Q: What does r2SCAN give for La₂Zn₆Sn₃ [P6̄2m]?
A: The magnetization M is 0.00 μB per atom.

Task: estimate the SCAN result for LiNbN₂ [R3̄m].
Answer: magnetization M 0.00 μB per atom

Task: estimate the HSE06 result for Cs₂KCrBrCl₅ [I4mm].
Answer: magnetization M 0.30 μB per atom

Task: estimate the r2SCAN+U result for BaCoRuO₅ [P1̄].
Answer: magnetization M 0.12 μB per atom

Task: estimate the r2SCAN result for Ni₄Au [C2/m].
Answer: magnetization M 0.57 μB per atom

Q: What does r2SCAN give for Cu₅Si₂ [Cmcm]?
A: The magnetization M is 0.00 μB per atom.

Task: estimate the r2SCAN+U+rVV10 result for CsNa₂TiCl₆ [P1].
Answer: magnetization M 0.10 μB per atom

Q: What does HSE06 give for CsAuMnTe₂ [Cmme] (same cell size and shape as CsAuHgTe₂)?
A: The magnetization M is 1.00 μB per atom.